Simulation summary

formula  space group  functional  result
Zn4MoN4  P21  r2SCAN  unit-cell volume 914.4 Å³; number of formula units Z 8
HgIn2NpCl6  R3  r²SCAN+rVV10  unit-cell volume (hexagonal axes) 1038 Å³; number of atoms in the cell 30
IrCoAl4  P4/mmm  r2SCAN  unit-cell volume 94.79 Å³; number of formula units Z 1
AgBi  P63/mmc  r2SCAN  unit-cell volume (Z = 2) 102.5 Å³